formula & space group & method & volume of the conventional unit cell (16 atoms) [Å³] \\
\hline
InAl7N5AsP2 & Pm & AM05 & 231.1 \\